CaCu2O4 (calcium copper oxide) [I4_1/a], temperature: 300, grain: 50 by r²SCAN+U => phonon thermal conductivity in the c direction at 300 K from the BTE with r2SCAN+U force constants 19.91 W/m-K, normalised phonon thermal conductivity κph/κph,bulk at grain size d = 50 nm and T = 300 K (r2SCAN+U) 47 %